Calculated properties

| formula | space group | case | method | result |
|---|---|---|---|---|
| orthorhombic Cd4SSe3 | Pmm2 | constrained to the Hg4SSe3 lattice | r²SCAN | m_e* 0.10 m0 |
| TiF | R-3m | at 3 GPa | PBEsol+DMFT | maximum long-time d-shell magnetic moment in the paramagnetic phase 0.067 μB; largest instantaneous d-shell moment m_inst 1.550 μB; mass enhancement m*/m 1.240 |